When a cubic HoMg(110)/hexagonal BaAgSb(0001) stack is calculated with r2SCAN+rVV10 (remark: this method failed a lab check: work of separation), the work of separation (WoS) is 0.49 J m-2.
When FeZr2S4 [Cm] is calculated with r2SCAN, the atomic volume is 19.9 Å3/atom.
When intermetallic SrAuIn6 [No. 123] is calculated with r2SCAN, the ⟨q_Bader⟩(Sr) is 1.41 e, the ⟨q_Bader⟩(Au) is -1.07 e and the ⟨q_Bader⟩(In) is -0.06 e.
We ran r2SCAN on yttrium iridium indium silicide (Y2Ir4InSi3) [No. 115] and found that its C_abs/V of a small sphere in water (400–700 nm) is 17 μm²/μm³ and its C_abs/V of a small sphere in water (700–1350 nm) is 5.8 μm²/μm³.
When copper silicide (CuSi2) [No. 64] is calculated with optB86b-vdW, the ΔEf is 0.19 eV per atom.
When CsTbBeSe3 [Cmcm] is calculated with r2SCAN+rVV10, the hole effective mass along [100] is 0.25 m_e, the hole eff. mass (c direction) is 3.5 m_e and the hole effective mass along the b axis is 5.1 m_e.
We ran mBEEF on Zr2Pd9Al [P4/mmm] and found that its density of states within about 0.4 eV of the Fermi energy is 0.369 states/eV per atom.
We ran r2SCAN+U on manganese indium protactinium oxide (MnInPaO6) [No. 149] and found that its atomic volume is 12.3 Å3/atom.